[r2SCAN with HSE06 band edges] TiSr2O3F2 (P4/nmm, tetragonal), substitutional Pr on the Sr site, 2c site at fractional coordinates (0.25, 0.25, 0.4), growth optimized for forming this defect (remark: further charges may be stable): formation energy at the VBM for charge state +1 = -2.95 eV
[r²SCAN] Na3Dy2B3O9 (Amm2, orthorhombic): heat of formation = -2.90 eV per atom
[r²SCAN] PdZrSb (Pnma, orthorhombic): heat of formation = -0.80 eV per atom
[r²SCAN] Co2SrSb2 (I4/mmm, tetragonal): absorptive part of the interband relative permittivity at 0.5 eV = 24, absorptive part of the interband relative permittivity at 0.75 eV = 19, absorptive part of the interband relative permittivity at 1 eV = 13, absorptive part of the interband relative permittivity at 1.25 eV = 15, absorptive part of the interband relative permittivity at 1.5 eV = 16, absorptive part of the interband relative permittivity at 2 eV = 12
[HSE] Hg3PdGa2Al3 (P-62m) (remark: without LO-TO splitting): top zone-centre optical mode = 249 cm⁻¹
[r2SCAN+rVV10] Bi2Rb3Cl9 (P321, trigonal): VBM-referenced center of mass of the occupied Cl 3p partial DOS = -2.01 eV
[r2SCAN with HSE06 band edges] YBiP2O8 (I-4m2, tetragonal), Y interstitial, in the growth regime where the defect forms most readily: formation energy at the VBM for charge state +3 = -2.33 eV
[HSE] δ-Al3Pd2 (P-3m1, trigonal), Pd 3d5/2 level: core-level binding energy referenced to the Fermi level = 335.25 eV
[r²SCAN] Pd6SiBi2 (Immm, orthorhombic): Pd 4d partial density of states at the Fermi level per eV per Pd atom = 0.19, Si 3p partial density of states at the Fermi level per eV per Si atom = 0.28, Bi 6s partial density of states at the Fermi level per eV per Bi atom = 0.046, Bi 6p partial density of states at the Fermi level per eV per Bi atom = 0.53
[r2SCAN with HSE06 band edges] Ga2ZnSiAs4 (I-42m, tetragonal), substitutional P on the Si site: no-phonon line energy for hole trapping by the defect in charge state 0 = 1.22 eV, structural relaxation energy after a defect of charge 0 captures a hole = 0.18 eV, mean phonon energy Eph for capture of a hole by the 0 charge state = 24 meV, lower-bound Huang-Rhys factor for capture of a hole by the defect with charge 0 = 7.4, classical barrier for nonradiative hole capture in charge state 0 = 1.56 eV, peak photon energy emitted if hole capture by the 0 charge state is radiative = 1.05 eV
[GGA-PBEsol] chalcopyrite MgSiAs2 (I-42d, tetragonal), -1% isotropic strain within the (110) plane: min. optical phonon freq. at Γ (imag. as negative) = 68.45 cm⁻¹, mean phonon thermal conductivity κph at a temperature of 300 K = 10.46 W/(m·K), in-plane (⊥ c) lattice thermal conductivity at 300 K = 10.78 W/(m·K), κL,c(300 K) = 9.834 W/(m·K), orientation-averaged phonon thermal conductivity at 300 K for isotopically pure material = 10.57 W/(m·K)
[r2SCAN+rVV10] Cs2AuBr5 (I4mm): average electron effective mass = 3.20 m₀
[r²SCAN] V4Ti2As3N3 (C2/c, monoclinic): heat of formation = -1.08 eV per atom
[r²SCAN] ScGa3O6 (P21/m): heat of formation = -2.52 eV per atom
[r²SCAN] AlB2-type TiB2, at T = 600 K: wavenumber below which vibrational modes carry 50% of the heat current = 168 cm⁻¹, wavenumber below which vibrational modes carry 90% of the heat current = 604 cm⁻¹
[r²SCAN] Rh4La2CaGe3 (P-4m2, tetragonal): heat of formation = -0.87 eV per atom
[HSE06 with spin–orbit coupling] Mg2ZnN2 (C2/m), holes: Seebeck coefficient (1e+18 cm⁻³ doping, 300 K) = 750 uV/K, Seebeck coefficient (1e+19 cm⁻³ doping, 300 K) = 551 uV/K, Seebeck coefficient (1e+20 cm⁻³ doping, 300 K) = 354 uV/K, Seebeck coefficient (1e+21 cm⁻³ doping, 300 K) = 168 uV/K
[r²SCAN] RhZrGe (P-62m, hexagonal): average QTAIM atomic volume of Zr = 13.5 Å^3, average QTAIM atomic volume of Rh = 19.9 Å^3, average QTAIM atomic volume of Ge = 17.4 Å^3
[r2SCAN+rVV10] AgCe2KSe4 (Cmcm, orthorhombic): cohesive energy per atom = 4.68 eV per atom, density = 5.36 g cm⁻³
[r²SCAN] Cu2ScY2 (P4/mbm, tetragonal): Drude plasma frequency = 2.48 eV, square root of the mean-square Fermi velocity = 2.40 ×10⁵ m/s, product of resistivity and mean free path = 20.9 ×10⁻¹⁶ Ω m², lowest Drude plasma frequency = 2.23 eV, maximum Drude plasma frequency = 2.92 eV, ρλ product along the best axis = 15.7 ×10⁻¹⁶ Ω m²
[r²SCAN] Al3Au4La2Ge (P-4m2, tetragonal): ħω_p (intraband, unscreened) = 4.79 eV, lowest of the three principal unscreened plasma energies = 3.24 eV, lowest volume plasmon energy Ep = 12.20 eV, plasmonic FOM (−Re ε/Im ε) at 633 nm = 0.09, solar energy absorption of an opaque layer = 39 %, T_vis of a 10 nm film = 26 %
[r²SCAN] DyAs (Fm-3m) (remark: without LO-TO splitting): top zone-centre optical mode = 158 cm⁻¹
[r2SCAN+U] GeV3O9 (Cc, monoclinic): Curie temperature = 10 K, mean-field ordering temperature = 15 K, Curie–Weiss temperature = 15 K, width of the magnon spectrum = 14 meV, spin-wave stiffness constant D = 38 meV Å², Aex = 0.08 pJ/m
[r2SCAN+SOC] Cu2WTi5 (I4/mmm, tetragonal): mean atomic volume = 15.4 Å³/atom
[r²SCAN] In5PtPd4 (P4/mmm, tetragonal): density of electronic states at εF = 0.31 per eV per atom
[a dielectric-dependent hybrid with spin–orbit coupling] β-Al0.25Ga1.75O3/β-AlGaO3 on β-Ga2O3(−201): Ec(second layer) - Ec(first layer) = 0.660 eV, calculated bandgap of the first layer = 5.247 eV, calculated bandgap of the second layer = 6.054 eV
[r2SCAN with spin–orbit coupling] AuAg2PS4 (Fmm2, orthorhombic), free holes: maximum S²σ/τ at 300 K = 11 ×10¹⁰ W/(m K² s), maximum S²σ/τ at 600 K = 26 ×10¹⁰ W/(m K² s), maximum S²σ/τ at 900 K = 36 ×10¹⁰ W/(m K² s)
[r²SCAN] NaLaN4H8 (Cc, monoclinic): average QTAIM atomic volume of Na = 9.1 Å^3, average QTAIM atomic volume of La = 20.2 Å^3, average QTAIM atomic volume of N = 19.7 Å^3, average QTAIM atomic volume of H = 4.9 Å^3
[r²SCAN] IrNi (P4/nmm, tetragonal): Néel temperature = 406 K, mean-field ordering temperature = 540 K, Curie–Weiss temperature = 469 K, width of the magnon spectrum = 481 meV, maximum magnon velocity v_max = 30 km/s
[r²SCAN] Al4MgN4 (R-3m, rhombohedral), neutral N vacancy defect, under nitrogen-rich conditions: E_form = 4.93 eV
[r²SCAN] ScYLa2P4 (P2/m, monoclinic): elastic constant C46 = 16.0 GPa
[HSE] Sn3Bi2Se6 (R-3m, rhombohedral): calculated Eg (direct) = 0.54 eV, calculated Eg^SOC = 0.16 eV